{"compound": "ordered Hf₀.₇₅Zr₀.₂₅Cl₂", "space_group": "R3m, rhombohedral", "method": "BEEF-vdW", "bulk modulus [GPa]": 34}